First-principles data

[DFT (r2SCAN)] cadmium carbodiimide (CdCN₂) (R3̄m, no. 166): rms displacement along one axis at 0 K (Cd) = 0.040 Å, rms displacement along one axis at 0 K (C) = 0.058 Å, rms displacement along one axis at 0 K (N) = 0.064 Å